Computed values

| compound | space group | method | remark | result |
|---|---|---|---|---|
| AgV2S4 | C2/m | r²SCAN | - | unit cell volume 280.6 Å³; number of formula units Z 2; volume per atom 20.04 Å³ |
| BaZnSn | C2/m | GGA-PBEsol | doubtful | conventional cell volume 331.8 Å³; number of atoms in the cell 12 |
| scandium niobate | C2/m | r²SCAN+rVV10 | - | cell volume V 326.7 Å³; number of formula units Z 4; volume per atom 13.61 Å³ |
| Li₄AgB₄ | P3̄m1 | r²SCAN | - | volume of the unit cell (9 atoms) 106.1 Å³ |
| B₃AlSb₃As | Pmm2 | r²SCAN | - | volume of the unit cell (8 atoms) 155.8 Å³; volume per atom 19.47 Å³ |
| RbAgPbCl₄ | P2₁/m | r²SCAN+rVV10 | - | unit cell volume 393.5 Å³; number of atoms in the cell 14 |
| LiCu₂BiS₄ | I4̄2m | HSE | - | unit-cell volume (Z = 2) 336.9 Å³ |
| KNbS3 | Pm-3m | r²SCAN | - | cell volume 114.4 Å³; number of formula units Z 1; volume per atom 22.88 Å³ |
| Cu₂CoRhAl₇ | C2 | GGA-PBEsol | - | volume of the conventional unit cell (22 atoms) 301.8 Å³ |
| In3AlGa4As8 | Pm | DFT-LDA | - | unit-cell volume 384.9 Å³; number of formula units Z 1 |
| gold | - | PBE0 | - | volume of the conventional unit cell 70.36 Å³; number of atoms in the cell 4 |
| Co₄Ni₂Pt₃Cu | Cm | EAM (force field) | - | unit cell volume 237.8 Å³; number of formula units Z 2 |
| C₃BrN | P2₁/m | r²SCAN+rVV10+SOC | - | cell volume V 182.0 Å³; number of formula units Z 2 |
| Ni₂CuSn | P6₃/mmc | DFT-LDA | - | unit cell volume 106.0 Å³; number of formula units Z 2 |
| AgHgAsS3 | Cc | GGA-PBEsol | - | unit cell volume (24 atoms) 514.4 Å³; volume per atom 21.43 Å³ |
| InAl₂As₂Bi | Pm | GGA-PBEsol | - | unit cell volume (Z = 2) 325.8 Å³ |
| Sc₂S | I4/mmm | r²SCAN+SOC | - | volume of the conventional unit cell 210.5 Å³; number of formula units Z 4 |
| Ta₅Nb₂Ru₇ | P4/mmm | GGA-PBEsol | - | unit cell volume (Z = 1) 217.8 Å³; volume per atom 15.56 Å³ |
| Y5Sb4S | R-3m | r²SCAN | - | cell volume V (hexagonal axes, Z = 3) 842.7 Å³ |
| Ba₃ZrTi₂O₉ | Pmm2 | rigid-ion Morse (force field) | doubtful | volume of the unit cell (Z = 1) 203.1 Å³ |
| BaMn₂Al₂ | I4/mmm | HSE12 | - | unit cell volume 255.6 Å³; number of atoms in the cell 10 |
| SrYAu₂Zn₂ | P3̄m1 | r²SCAN | - | unit-cell volume (Z = 1) 137.4 Å³ |
| Ru5Ir7 | Cm | r²SCAN | - | volume of the conventional unit cell (24 atoms) 333.8 Å³ |
| LaAgAs | P6̄m2 | SevenNet-0 (machine-learned potential) | - | unit cell volume (Z = 1) 72.97 Å³; volume per atom 24.32 Å³ |
| In₂Al₅As₆Bi | R3m | DFT-LDA | - | unit cell volume (hexagonal axes) 1041 Å³; number of atoms in the cell 42 |
| CuBiS₂ | I4̄2d | PET-OMAD-S+D3(BJ) (machine-learned potential) | - | unit-cell volume 363.2 Å³; number of formula units Z 4 |
| MgCdZn4S2Se4 | P1 | WC | - | unit-cell volume 279.8 Å³; number of atoms in the cell 12; volume per atom 23.32 Å³ |
| LiCoMn₂O₆ | R3 | r²SCAN+U | - | volume of the unit cell (hexagonal axes, 30 atoms) 267.3 Å³; volume per atom 8.910 Å³ |
| SrMgAg2In2 | P-3m1 | optB86b-vdW | - | conventional cell volume 146.7 Å³; number of atoms in the cell 6; volume per atom 24.45 Å³ |
| L12 YAl3 | Pm-3m | DFT-LDA | - | volume of the conventional unit cell 73.27 Å³; number of atoms in the cell 4 |
| cubic Laves phase GdAl₂ | - | vdW-DF2 | - | volume of the conventional unit cell (Z = 8) 514.3 Å³ |
| Ta2NbPO10 | Pm | PET-OMAD-S (machine-learned potential) | - | cell volume V (14 atoms) 180.6 Å³ |